DFT results

According to PET-MAD-S 1.6 (machine-learned potential), cubic GaS (space group Fm3̄m) has a conventional cell volume (8 atoms) of 140.4 Å³.
According to r2SCAN, rhombohedral AlHf₆N (space group R3̄) has a conventional cell volume (hexagonal axes) of 455.7 Å³ and a number of formula units Z of 3.
According to r2SCAN+rVV10, orthorhombic NbAlCl₈ (space group Cmcm) has a conventional cell volume (Z = 4) of 1064 Å³.
According to rev-vdW-DF2, monoclinic WZrSe₂Te₂ (space group P2/m) has a conventional cell volume (Z = 1) of 151.9 Å³.
At the r2SCAN+rVV10 level, orthorhombic Y₂Te₂S (space group Pnma) shows a conventional cell volume of 540.2 Å³ and a number of atoms in the cell of 20.
According to rev-vdW-DF2, tetragonal NiB (space group I4₁/amd) has a conventional cell volume of 128.3 Å³ and a number of atoms in the cell of 16.
At the r2SCAN level, monoclinic Cr₄Si₃ (space group P2/m) shows a conventional cell volume of 950.9 Å³, a number of atoms in the cell of 77 and a volume per atom of 12.35 Å³.
At the r2SCAN+D3(BJ) level, trigonal W₃S₂Se₄ (space group P3m1) shows a conventional cell volume of 181.9 Å³ and a number of formula units Z of 1.
According to r2SCAN+rVV10, orthorhombic BiY₄O₄Cl (space group Cmmm) has a conventional cell volume of 373.4 Å³ and a number of formula units Z of 2.
According to PBEsol, InGaAl2S6 (space group Cm) has a conventional cell volume of 403.6 Å³ and a number of atoms in the cell of 20.
At the HSE06 level, orthorhombic Pd₄SiGe (space group Imma) shows a conventional cell volume of 358.3 Å³, a number of atoms in the cell of 24 and a volume per atom of 14.93 Å³.
According to r2SCAN+rVV10, LiSc2Br6 (space group C2/c) has a conventional cell volume of 972.4 Å³ and a number of atoms in the cell of 36.
At the PET-OMat-S (machine-learned potential) level, Si2SnGe (space group P31m) shows a conventional cell volume of 297.0 Å³ and a number of atoms in the cell of 12.
According to r2SCAN, TiWC2 (space group R-3m) has a conventional cell volume (hexagonal axes) of 122.3 Å³, a number of formula units Z of 3 and a volume per atom of 10.19 Å³.
According to r2SCAN+rVV10, triclinic AlSrH₄I (space group P1̄) has a conventional cell volume of 273.8 Å³ and a number of formula units Z of 2.
At the PET-OMat-S (machine-learned potential) level, tetragonal WSrS₄ (space group I4₁/a) shows a conventional cell volume (24 atoms) of 642.9 Å³ and a volume per atom of 26.79 Å³.